* Pb2BiF4 (R3m): r2SCAN+rVV10 theoretical direct band gap 1.08 eV